Simulation summary

r2SCAN predicts that Co3CrV2 [Cmmm, No. 65] has a bulk modulus of 199 GPa.